1. tetragonal Pr₃Nb₂N₆ (praseodymium niobium nitride) (space group I4/mmm): r2SCAN volume of the conventional unit cell 328.0 Å³, number of atoms in the cell 22, volume per atom 14.91 Å³
2. cubic intermetallic Sc₂Pd (space group Fd3̄m): r2SCAN+rVV10 volume of the conventional unit cell (Z = 32) 1908 Å³, volume per atom 19.88 Å³
3. orthorhombic Ni₂AlAs (nickel aluminum arsenide) (space group Pmn2₁): PET-OMAD-S (machine-learned potential) volume of the conventional unit cell 104.2 Å³, number of formula units Z 2
4. PdNiCo2Sn4 (space group P-3m1): PBEsol volume of the conventional unit cell (8 atoms) 138.4 Å³